r2SCAN+SOC run on Na(H3PO4)(HSO4) (No. 4), mobile electrons finished: maximum S²σ/τ at room temperature = 3.0 ×10¹⁰ W/(m K² s), maximum S²σ/τ at 600 K = 8.5 ×10¹⁰ W/(m K² s), maximum S²σ/τ at 900 K = 15 ×10¹⁰ W/(m K² s)
HSE06+SOC run on Ag2HgGeTe4 (No. 82), mobile electrons finished: maximum S²σ/τ at room temperature = 3.3 ×10¹⁰ W/(m K² s), maximum S²σ/τ at 600 K = 11 ×10¹⁰ W/(m K² s), maximum S²σ/τ at 900 K = 21 ×10¹⁰ W/(m K² s)
HSE06+SOC run on Al2HfO5 (No. 63), mobile electrons finished: maximum PF/τ at room temperature with a Seebeck coefficient of at least 100 μV/K in magnitude = 5.4 ×10¹⁰ W/(m K² s)
HSE06+SOC run on tetragonal CsPb2Cl5, mobile electrons finished: maximum S²σ/τ at room temperature = 6.8 ×10¹⁰ W/(m K² s), maximum S²σ/τ at 600 K = 17 ×10¹⁰ W/(m K² s), maximum S²σ/τ at 900 K = 22 ×10¹⁰ W/(m K² s)
r2SCAN+SOC run on GaAl2(PO4)3 (No. 5), mobile electrons finished: maximum S²σ/τ at room temperature = 3.2 ×10¹⁰ W/(m K² s), maximum S²σ/τ at 600 K = 8.1 ×10¹⁰ W/(m K² s), maximum S²σ/τ at 900 K = 13 ×10¹⁰ W/(m K² s)
r2SCAN+SOC run on β-Si3N4 (P63/m), holes finished: maximum S²σ/τ at room temperature = 8.4 ×10¹⁰ W/(m K² s), maximum S²σ/τ at 600 K = 22 ×10¹⁰ W/(m K² s), maximum S²σ/τ at 900 K = 38 ×10¹⁰ W/(m K² s)
r2SCAN+SOC run on Sr2MoO5 (No. 1), valence-band holes (remark: The holes are so heavy that they may hop rather than move in bands, which the calculation assumes) finished: maximum S²σ/τ at room temperature = 7.4 ×10¹⁰ W/(m K² s), maximum S²σ/τ at 600 K = 7.1 ×10¹⁰ W/(m K² s), maximum S²σ/τ at 900 K = 6.5 ×10¹⁰ W/(m K² s)
HSE06+SOC run on ordered InAs0.875P0.125 (No. 216), valence-band holes finished: maximum PF/τ at room temperature with a Seebeck coefficient of at least 100 μV/K in magnitude = 5.4 ×10¹⁰ W/(m K² s), maximum PF/τ at 600 K with a Seebeck coefficient of at least 100 μV/K in magnitude = 24 ×10¹⁰ W/(m K² s)
HSE06+SOC run on Sr10(PO4)6S (No. 147), mobile electrons finished: maximum S²σ/τ at room temperature = 3.7 ×10¹⁰ W/(m K² s), maximum S²σ/τ at 600 K = 9.5 ×10¹⁰ W/(m K² s), maximum S²σ/τ at 900 K = 14 ×10¹⁰ W/(m K² s)
r2SCAN+SOC run on BaPd2Se4 (No. 11), mobile electrons (remark: The undoped crystal's own electrons and holes change the coefficient by 10 μV/K or more up to 10¹⁸ per cm³ at 600 K and up to 10¹⁹ at 900 K, and the second set's often at heavier doping and lower temperature too. Those values hang on the gap, and on giving electrons and holes the same relaxation time. r2SCAN usually makes a gap too narrow. HSE06 gives these bands a gap of 1.09 eV) finished: maximum S²σ/τ at room temperature = 4.1 ×10¹⁰ W/(m K² s), maximum S²σ/τ at 600 K = 10 ×10¹⁰ W/(m K² s), maximum S²σ/τ at 900 K = 17 ×10¹⁰ W/(m K² s)
HSE06+SOC run on KMgBO3 (No. 198), mobile electrons finished: maximum S²σ/τ at room temperature = 3.0 ×10¹⁰ W/(m K² s), maximum S²σ/τ at 600 K = 8.5 ×10¹⁰ W/(m K² s), maximum S²σ/τ at 900 K = 15 ×10¹⁰ W/(m K² s)
HSE06 hybrid DFT run on TmBi2O4I (No. 123), mobile electrons finished: maximum S²σ/τ at room temperature = 2.2 ×10¹⁰ W/(m K² s), maximum S²σ/τ at 600 K = 6.0 ×10¹⁰ W/(m K² s), maximum S²σ/τ at 900 K = 11 ×10¹⁰ W/(m K² s)
HSE06+SOC run on Zn2GeSiN4 (I-42m), holes finished: maximum S²σ/τ at room temperature = 20 ×10¹⁰ W/(m K² s), maximum S²σ/τ at 600 K = 51 ×10¹⁰ W/(m K² s), maximum S²σ/τ at 900 K = 70 ×10¹⁰ W/(m K² s)
HSE06+SOC run on SrCu4As2 (No. 166), mobile electrons finished: maximum S²σ/τ at room temperature = 2.4 ×10¹⁰ W/(m K² s), maximum S²σ/τ at 600 K = 6.3 ×10¹⁰ W/(m K² s), maximum S²σ/τ at 900 K = 11 ×10¹⁰ W/(m K² s)
HSE06+SOC run on ordered In0.75Al0.25Sb (No. 121), valence-band holes finished: maximum PF/τ at 900 K with a Seebeck coefficient of at least 100 μV/K in magnitude = 27 ×10¹⁰ W/(m K² s)
r2SCAN+SOC run on 6-MnP4 (P-1), electrons (remark: The undoped crystal's own electrons and holes change the coefficient by 10 μV/K or more up to 10¹⁸ per cm³ at 600 K and up to 10²⁰ at 900 K, and the second set's often at heavier doping and lower temperature too. Those values, of which some even have their sign reversed, hang on the gap, and on giving electrons and holes the same relaxation time. r2SCAN usually makes a gap too narrow) finished: maximum S²σ/τ at room temperature = 8.8 ×10¹⁰ W/(m K² s)
HSE06+SOC run on Cs2Pt3S4 (No. 69), valence-band holes finished: maximum S²σ/τ at room temperature = 6.8 ×10¹⁰ W/(m K² s), maximum S²σ/τ at 600 K = 12 ×10¹⁰ W/(m K² s), maximum S²σ/τ at 900 K = 13 ×10¹⁰ W/(m K² s)
r2SCAN+SOC run on Cu2HgSnTe2S2 (Fmm2), electrons (remark: The undoped crystal's own electrons and holes change the coefficient by 10 μV/K or more up to 10¹⁹ per cm³ at 300 K, up to 10²⁰ at 600 K and up to 10²⁰ at 900 K, and the second set's often at heavier doping and lower temperature too. Those values, of which some even have their sign reversed, hang on the overlap, and on giving electrons and holes the same relaxation time. r2SCAN can close a real gap. HSE06 gives these bands a gap of 0.23 eV) finished: maximum S²σ/τ at room temperature = 1.9 ×10¹⁰ W/(m K² s), maximum S²σ/τ at 600 K = 6.9 ×10¹⁰ W/(m K² s), maximum S²σ/τ at 900 K = 14 ×10¹⁰ W/(m K² s)
r2SCAN+SOC run on Li8SiO6 (P63cm), electrons finished: maximum S²σ/τ at room temperature = 3.2 ×10¹⁰ W/(m K² s), maximum S²σ/τ at 900 K = 17 ×10¹⁰ W/(m K² s)
HSE06+SOC run on Ba2MgP2 (No. 72), mobile electrons finished: maximum PF/τ at room temperature with a Seebeck coefficient of at least 100 μV/K in magnitude = 3.0 ×10¹⁰ W/(m K² s), maximum PF/τ at 600 K with a Seebeck coefficient of at least 100 μV/K in magnitude = 9.4 ×10¹⁰ W/(m K² s)
r2SCAN+SOC run on Mg2ZnTe3 (No. 9), mobile electrons finished: maximum PF/τ at room temperature with a Seebeck coefficient of at least 100 μV/K in magnitude = 1.7 ×10¹⁰ W/(m K² s), maximum PF/τ at 600 K with a Seebeck coefficient of at least 100 μV/K in magnitude = 40 ×10¹⁰ W/(m K² s)
r2SCAN+SOC run on Ag2CdSnS4 (Pmn21), electrons (remark: The undoped crystal's own electrons and holes change the coefficient by 10 μV/K or more up to 10¹⁸ per cm³ at 900 K, and the second set's often at heavier doping and lower temperature too. Those values hang on the gap, and on giving electrons and holes the same relaxation time. r2SCAN usually makes a gap too narrow. HSE06 gives these bands a gap of 1.41 eV) finished: maximum S²σ/τ at room temperature = 1.5 ×10¹⁰ W/(m K² s), maximum S²σ/τ at 600 K = 4.0 ×10¹⁰ W/(m K² s), maximum S²σ/τ at 900 K = 7.2 ×10¹⁰ W/(m K² s)
HSE06+SOC run on LiSrSb (No. 62), valence-band holes finished: maximum PF/τ at room temperature with a Seebeck coefficient of at least 100 μV/K in magnitude = 2.7 ×10¹⁰ W/(m K² s)
r2SCAN+SOC run on 2H-MoSeS, valence-band holes (remark: The undoped crystal's own electrons and holes change the coefficient by 10 μV/K or more up to 10¹⁸ per cm³ at 900 K, and the second set's often at heavier doping and lower temperature too. Those values hang on the gap, and on giving electrons and holes the same relaxation time. r2SCAN usually makes a gap too narrow. HSE06 gives these bands a gap of 1.35 eV) finished: maximum S²σ/τ at room temperature = 4.0 ×10¹⁰ W/(m K² s), maximum S²σ/τ at 600 K = 11 ×10¹⁰ W/(m K² s), maximum S²σ/τ at 900 K = 21 ×10¹⁰ W/(m K² s)